Simulation summary

Calculations on YInTeSe (R3m) with HSE06+D3 yield a calculated minimum vertical gap between the valence and conduction bands of 1.63 eV, a ρ_calc of 5.80 g/cm³ and an energy above the convex hull of competing phases of 87 meV per atom. Calculations on Hf3Co4Zn (R-3m) with DFT-r2SCAN yield a net magnetization of 0.27 μB/atom. With r2SCAN+rVV10, we obtain for CsIBr2 (R-3m, rhombohedral) an effective mass of electrons of 1.60 mₑ. With DFT-r2SCAN, we obtain for LaZnGa3 (I4mm, tetragonal) a plasma frequency of 4.10 eV, an rms Fermi velocity ⟨v_F²⟩^(1/2) of 7.41 ×10⁵ m/s, a figure of merit ρ0λ of 23.9 ×10⁻¹⁶ Ω m², a minimum unscreened plasma frequency of 2.85 eV, a largest principal plasma frequency of 4.60 eV and a resistivity scaling figure of merit ρλ for the best axis of 20.1 ×10⁻¹⁶ Ω m². With PET-OMAD-S (machine-learned potential), we obtain for Ge9C5 (R3m) an average volume per atom of 14.5 Å³ per atom. With DFT-r2SCAN, we obtain for Mg3IrPd2 (P4/mmm, tetragonal) a bulk modulus B0 of 120 GPa. Calculations on holes in Li2O2 (Immm) with r2SCAN with spin–orbit coupling yield a maximum PF/τ at room temperature of 7.8 ×10¹⁰ W/(m K² s), a maximum PF/τ at 600 K of 26 ×10¹⁰ W/(m K² s) and a maximum PF/τ at 900 K of 48 ×10¹⁰ W/(m K² s). Calculations on SrMgGe2O6 (C2/c, monoclinic) with DFT-r2SCAN yield an average phonon frequency of the Sr atoms of 144 cm^-1, an average phonon frequency of the Mg atoms of 314 cm^-1, an average phonon frequency of the Ge atoms of 298 cm^-1 and an average phonon frequency of the O atoms of 464 cm^-1. With rev-vdW-DF2, we obtain for MoZr2Se3Te3 (P3m1, trigonal) a formation enthalpy of -0.84 eV atom⁻¹. With DFT-r2SCAN, we obtain for Ni3Pt4Al (I4/mmm, tetragonal) a DOS at EF with SOC of 0.85 per eV per atom and a SOC-corrected cohesive energy of 5.13 eV atom⁻¹. With DD-RSH-CAM, we obtain for MgHgS2 (R-3m) (-0.5% biaxial strain in the (0001) plane) a calculated min. direct gap of 3.388 eV. With DFT-r2SCAN, we obtain for YLuGe2 (Pmma, orthorhombic) (superlattice, 1/1 stacking) a ρ_calc of 7.768 g/cm³, a mean nearest-neighbor separation of 2.798 Å, a lattice parameter a of 3.912 Å, a unit-cell parameter b of 4.219 Å, a c-axis length of 10.60 Å and a mean bond length at the Y site for 7-fold coordination of 3.003 Å. Calculations on Hg2GeTe4 (I-4, tetragonal) with r2SCAN+rVV10 yield a bulk modulus B0 of 33 GPa. Calculations on a-Si–Zr–O–N (26.1 at.% Si, 8.7 at.% Zr, 56 at.% O and 9.1 at.% N) with r2SCAN+rVV10 (remark: a learned potential made the glass) yield a density d of 3.13 g/cm³. Calculations on NaTi2BiO6 (R3, rhombohedral) with HISS yield a calculated band-gap energy of 4.59 eV. Experimentally, Na0.5Bi0.5TiO3 (alloy, R3c) has an optical gap of 3.03 eV (ceramic, direct-gap Tauc extrapolation, UV-visible Tauc plot). With DFT-r2SCAN, we obtain for CaMgP2O7 (P-1) a most intense Raman peak of 1049 cm^-1, a percentage contribution of the strongest mode to the total integrated Raman intensity of 18, a scattering efficiency of the strongest Raman line of 24 ×10⁻⁹ per cm per sr, a sum of the scattering efficiencies of all Raman lines of 130 ×10⁻⁹ per cm per sr and an average electronic contribution to the dielectric constant of 2.68. Calculations on C16H34N6O4S2 (P-1) with r2SCAN with spin–orbit coupling yield a spin splitting of the valence band of 0.00 meV, a spin-splitting parameter α of the valence band of 0.00 eV Å, a spin-splitting energy ΔE (CB) of 0.00 meV and a conduction band spin splitting parameter αc of 0.00 eV Å. Calculations on Rb2TcBr5F (I4mm, tetragonal) with r2SCAN+rVV10 yield a net magnetization of 0.00 μB/atom. With r2SCAN+rVV10, we obtain for FeRh(100)/TiN(100) an interface separation energy of 3.77 J/m2, a shortest distance across the interface of 1.94 Å and a work function difference (FeRh minus TiN) of 0.980 eV. Calculations on AgHg2AlSe4 (I-42m, tetragonal) with r2SCAN+rVV10 (remark: without LO-TO splitting) yield a top zone-centre optical mode of 349 cm^-1. With DFT-r2SCAN, we obtain for LiZnPdF6 (P42nm, tetragonal) a Pd–F nearest-neighbor distance of 1.94 Å, a Li–F nearest-neighbor distance of 1.95 Å and a Zn–F nearest-neighbor distance of 1.96 Å. With DFT-r2SCAN, we obtain for TiAlB4 (Immm, orthorhombic) a Ti 3d projected DOS at the Fermi level (states/eV per Ti atom) of 0.69, an Al 3p projected DOS at the Fermi level (states/eV per Al atom) of 0.029 and a B 2p projected DOS at the Fermi level (states/eV per B atom) of 0.097. With SCAN+rVV10, we obtain for SiCl3 (R-3, rhombohedral) a formation enthalpy of -1.37 eV atom⁻¹. Calculations on C13H14CdCl2N2 (P2/c, monoclinic) with r2SCAN+rVV10 yield a bulk modulus B0 of 19 GPa. With DFT-HSE06, we obtain for a (100)-oriented Al2MoO6 surface (P42/mnm, tetragonal) (outermost layer 3 O, subsurface Al2Mo, from the bulk band edges) a surface ionization potential (IP) of 8.99 eV. Calculations on Cu2ZrSe2S (C2/m, monoclinic) with DFT-r2SCAN yield a Cu–S nearest-neighbor distance of 2.34 Å, a Cu–Se nearest-neighbor distance of 2.40 Å and a Zr–S nearest-neighbor distance of 2.52 Å. Calculations on a germanium vacancy defect in Ag2SnGeS4 (Pmn21, orthorhombic) (in the growth regime where the defect forms most readily) with r2SCAN with HSE06 band edges yield a formation energy at the VBM for charge state -4 of 7.46 eV. Calculations on Ba2SrPuO6 (P21/c, monoclinic) with DFT-r2SCAN yield a convex hull distance ΔE_hull of 0.0 meV per atom, an atomization energy per atom of 5.69 eV atom⁻¹, a ρ_calc of 6.80 g/cm³ and an E_form (SOC) of -3.122 eV atom⁻¹. In experiments on Ba2SrPuO6 (phase not stated), the formation enthalpy is -3023.3 kJ/mol (single crystal, 298.15 K). With r2SCAN+U+rVV10, we obtain for CH2CoO3 (R-3, rhombohedral) a B/G ratio of 1.43, a longitudinal sound velocity of 4.08 km s⁻¹, a vt of 2.45 km s⁻¹, a mean sound velocity vm of 2.71 km s⁻¹, a θD of 368 K and a lower limit of lattice thermal conductivity of 1.0 W/m·K. With DFT-r2SCAN, we obtain for SnHg3S4 (Amm2, orthorhombic) (remark: doubtful: it includes the strain energy of another functional's geometry) an energy per atom referenced to the I-42m atomic arrangement of 10.68 meV per atom. With r2SCAN with HSE06 band edges, we obtain for antisite oxygen on the nitrogen sublattice in BaSi6ON8 (Imm2, orthorhombic) (4c site at fractional coordinates (0.23, 0, 0.44), growth optimized for forming this defect) a formation energy with the Fermi level at midgap of 0.14 eV. With r2SCAN+rVV10, we obtain for C13H13NO3 (P-1, triclinic) an avg. Bader charge (C) of 0.31 e, an avg. Bader charge (H) of 0.06 e, an avg. Bader charge (O) of -1.19 e and an avg. Bader charge (N) of -1.34 e.